Computed values

r2SCAN+rVV10 run on AsI3 (R-3, #148) finished: isochoric specific heat at 298 K = 0.215 J/(g K)
r2SCAN+rVV10 run on AgSbS2 (P21/m, #11) finished: mean Bader charge (Ag) = 0.40 e, mean Bader charge (Sb) = 1.23 e, mean Bader charge (S) = -0.82 e
mBEEF run on Ta2PdSi2 (Immm, #71), on the lattice of Zr2PdSi2 finished: calculated band gap = 0.0 eV
HSE06 hybrid DFT run on Mg2Sn2AsP3 (C2, #5) finished: calculated least direct gap = 1.92 eV